First-principles data

Q: What does r2SCAN with HSE06's shift give for amorphous Sb34As20Se46 (remark: a learned potential made the glass; this method failed a lab check: Tauc gap, between like materials)?
A: The calculated Tauc gap energy ET is 1.103 eV.

Task: estimate the r2SCAN with HSE06's shift result for amorphous Nb35Ti7Te58 oxide (remark: a learned potential made the glass).
Answer: calculated Tauc gap energy ET 3.59 eV and refractive index n at λ = 633 nm 2.217